Simulation summary

Within r2SCAN meta-GGA, ammonium lanthanum sulfate (NH<sub>4</sub>La(SO<sub>4</sub>)<sub>2</sub>) in P2<sub>1</sub>/m is found to have a non-SOC r2SCAN band gap of 5.35 eV.
VHgAsO<sub>6</sub> in P312 was studied in r2SCAN meta-GGA, where its non-SOC r2SCAN band gap equals 1.13 eV.
Within r2SCAN meta-GGA, Rb2KAsO4 in I-42m, tetragonal is found to have a non-SOC r2SCAN band gap of 3.75 eV.
Within r2SCAN meta-GGA, ScBeLa<sub>3</sub>S<sub>7</sub> in P6<sub>3</sub> is found to have a non-SOC r2SCAN band gap of 1.34 eV.
VPaIn<sub>2</sub>O<sub>8</sub> in Cmmm was studied in r2SCAN meta-GGA, where its non-SOC r2SCAN band gap equals 1.75 eV.
Cs<sub>2</sub>AlN<sub>5</sub>O<sub>15</sub> in P3<sub>1</sub>21 was studied in r2SCAN meta-GGA, where its non-SOC r2SCAN band gap equals 3.54 eV.
Within r2SCAN meta-GGA, C22H28I4N4O2PtS2 in P-1 is found to have a non-SOC r2SCAN band gap of 1.75 eV.
Within r2SCAN meta-GGA, SrZn2O3 in Immm is found to have a non-SOC r2SCAN band gap of 1.87 eV.
Within r2SCAN meta-GGA, K2ZnF4 in I4/mmm is found to have a non-SOC r2SCAN band gap of 5.10 eV.
Zr<sub>7</sub>Ba<sub>2</sub>O<sub>16</sub> in R-3 was studied in r2SCAN meta-GGA, where its non-SOC r2SCAN band gap equals 4.35 eV.
HfSrK<sub>2</sub>H<sub>8</sub> in I-4 was studied in r2SCAN meta-GGA, where its non-SOC r2SCAN band gap equals 2.59 eV.
monoclinic lead(II) phosphate in C2/c was studied in r2SCAN meta-GGA, where its non-SOC r2SCAN band gap equals 4.08 eV.
Sb<sub>3</sub>SeBr<sub>4</sub>Cl<sub>3</sub> in P3m1 was studied in r2SCAN meta-GGA, where its non-SOC r2SCAN band gap equals 2.07 eV.
GaInAg<sub>2</sub>Te<sub>2</sub>Se<sub>2</sub> in C2 was studied in r2SCAN meta-GGA, where its non-SOC r2SCAN band gap equals 0.68 eV.
YCl<sub>3</sub>O<sub>12</sub> in P6<sub>3</sub>/m was studied in r2SCAN meta-GGA, where its non-SOC r2SCAN band gap equals 6.02 eV.
InTeO<sub>3</sub>Br in P2<sub>1</sub>/c was studied in r2SCAN meta-GGA, where its non-SOC r2SCAN band gap equals 3.47 eV.